Calculations on wurtzite magnesium sulphide with DFT-r2SCAN yield a Tr(κL)/3 at 300 K of 40.52 W/mK, a κ_lat ⊥ c at 300 K of 40.10 W/mK, a lattice thermal conductivity parallel to c (300 K) of 41.35 W/mK and an average lattice thermal conductivity of the isotopically pure crystal at 300 K of 43.00 W/mK.
With DFT-PBEsol, we obtain for LuAP [R3c, rhombohedral] (remark: doubtful: two programs disagree under PBEsol) a Tr(κL)/3 at 300 K of 7.663 W/mK, a κ_lat ⊥ c at 300 K of 7.132 W/mK, a lattice thermal conductivity parallel to c (300 K) of 8.726 W/mK and an average lattice thermal conductivity of the isotopically pure crystal at 300 K of 7.666 W/mK. Experimentally, LuAlO3 (perovskite, Pnma) has a thermal conductivity of 11 W/(m K) (single crystal, 298 K, undoped, approximate average of literature data) and a thermal conductivity of 11 W/(m K) (single crystal, undoped, approximate literature average).